Computed values

| formula | space group | functional | vibrational entropy S_vib at T = 50 K [J/(mol K)] | vibrational entropy S_vib at T = 100 K [J/(mol K)] | vibrational entropy S_vib at T = 200 K [J/(mol K)] | vibrational entropy S_vib at T = 298 K [J/(mol K)] | vibrational entropy S_vib at T = 600 K [J/(mol K)] | vibrational entropy S_vib at T = 1000 K [J/(mol K)] | measured |
|---|---|---|---|---|---|---|---|---|---|
| Ti2Pd3 | Cmcm, no. 63 | DFT-r2SCAN | 19.5 | 62.0 | 131.0 | 177.0 | 261.5 | 325.0 | - |
| Ta3Sb(PO4)6 | R3, no. 146 | DFT-r2SCAN | 58 | 170 | 398 | 595 | 1047 | 1438 | - |
| As2SeS2 | P21/c, no. 14 | r2SCAN+rVV10 | 25.5 | 65.0 | 128.0 | 172.0 | 255.5 | 318.0 | - |
| Ba5SnTe6 | C2/m, no. 12 | r2SCAN+rVV10 | 137 | 301 | 496 | 612 | 820 | 973 | - |
| CuPtF6 | Cc, no. 9 | DFT-r2SCAN | 16.8 | 52.8 | 127.2 | 187.2 | 312.0 | 410.4 | - |
| In3PS3 | Pmn21 | r2SCAN+rVV10 | 39.9 | 92.4 | 176.4 | 237.3 | 352.8 | 440.3 | - |
| K2ZnF4 | I4/mmm, no. 139 | DFT-r2SCAN | 17.5 | 65.8 | 150.5 | 211.4 | 327.6 | 415.1 | - |
| BaZnOTe | P63mc, no. 186 | r2SCAN+rVV10 | 21.6 | 57.2 | 110.0 | 145.2 | 212.0 | 262.0 | - |
| SnGeSi2 | I-42d | DFT-r2SCAN | 11.6 | 34.8 | 77.6 | 110.4 | 175.6 | 225.2 | - |
| Rb2MnCl6 | Fm-3m | r2SCAN+U+rVV10 | 53.1 | 134.1 | 256.5 | 337.5 | 489.6 | 603.0 | - |
| BaCu2SnS4 | P3121 | DFT-r2SCAN | 37.6 | 103.2 | 207.2 | 278.4 | 412.0 | 512.8 | - |
| 2H-NbSe2 | P63/mmc, no. 194 | r2SCAN+rVV10 | 9.0 | 30.6 | 69.6 | 96.6 | 147.0 | 184.8 | standard entropy = 103.5 J/(mol K) (298.15 K) |
| In2S3 | R-3 | DFT-r2SCAN | 19.5 | 56.0 | 119.0 | 163.5 | 247.0 | 310.0 | In2S3 (I41/amd): standard entropy = 164 J/(mol K) (298 K) |
| C2H4O2 | Pna21 | r2SCAN+rVV10 | 14.4 | 38.4 | 75.2 | 102.4 | 171.2 | 241.6 | - |
| Sm2O3 | C2/m | DFT-r2SCAN | 12.0 | 36.0 | 83.5 | 122.0 | 200.5 | 262.0 | standard entropy = 151 J/(mol K) (monoclinic, 298 K) |
| Ag2PdRuF8 | P-1, no. 2 | DFT-r2SCAN | 59 | 139 | 270 | 367 | 559 | 708 | - |